DFT results

crystal & space group & method & intensity reflection coefficient at 450 nm [%] & intensity reflection coefficient at 550 nm [%] & intensity reflection coefficient at 633 nm [%] & intensity reflection coefficient at 650 nm [%] \\
\hline
La$_{2}$RhIn$_{8}$ & #123 & r²SCAN & 60 & 68 & 67 & 66 \\
CaCr$_{4}$O$_{8}$ & #166 & r2SCAN+U & 13 & 9 & 10 & 10 \\
SrAg$_{2}$Sn$_{2}$ & #12 & r²SCAN & 51 & 44 & 40 & 38 \\
SrPdTl$_{2}$ & #63 & r²SCAN & 53 & 58 & 56 & 55 \\
V$_{4}$InC$_{2}$P & #187 & r²SCAN & 49 & 51 & 50 & 49 \\
ScMgZnAl & #47 & r²SCAN & 54 & 57 & 57 & 57 \\
Ta$_{4}$NbMn$_{5}$ & #123 & r²SCAN & 61 & 61 & 59 & 59 \\
Ti$_{5}$Mn$_{3}$ & #123 & r²SCAN & 53 & 53 & 54 & 55 \\
ThCoGa$_{4}$ & #63 & r²SCAN & 57 & 59 & 59 & 59 \\
Mg$_{5}$Rh$_{6}$Zn & #71 & r²SCAN & 50 & 50 & 54 & 56 \\
Hf2IrAu & P4/mmm & r²SCAN & 29 & 50 & 64 & 66 \\
SmCuPb & P63mc & r²SCAN & 48 & 55 & 59 & 60 \\
MgHfRuRh & #216 & r²SCAN & 43 & 39 & 57 & 59 \\
Sc$_{4}$PdIn$_{12}$ & #229 & r²SCAN & 60 & 63 & 63 & 64 \\
Sc$_{6}$PtAs$_{2}$ & #189 & r²SCAN & 34 & 37 & 51 & 52 \\
Mg$_{2}$Al$_{3}$B$_{10}$ & #191 & r²SCAN & 48 & 42 & 40 & 41 \\